Calculated properties

NOClF4 [I4cm]; rev-vdW-DF2; unit cell volume 393.6 Å³; number of formula units Z 4; volume per atom 14.06 Å³
Ba₃Sn₄Bi [I4/mcm, #140]; r2SCAN+rVV10; cell volume V 1132 Å³; number of atoms in the cell 32
BeGeS₂Cl₂ [I4̄2d, #122]; DFT-r2SCAN; conventional cell volume 2325 Å³; number of atoms in the cell 96; volume per atom 24.22 Å³
VSiO₃ [R3c, #161]; r2SCAN+U; unit-cell volume (hexagonal axes, 30 atoms) 268.2 Å³; volume per atom 8.940 Å³
CaBi2SnO8 [C2/m]; DFT-r2SCAN; conventional cell volume 325.0 Å³; number of atoms in the cell 24; volume per atom 13.54 Å³
ThRhZn [Pnma, #62]; DFT-r2SCAN; volume of the unit cell 241.0 Å³; number of formula units Z 4
IrNiCuAl [P4mm, #99]; DFT-PBEsol; conventional cell volume (4 atoms) 49.00 Å³
AlSe [P63/mmc]; optB86b-vdW; unit-cell volume 201.0 Å³; number of formula units Z 4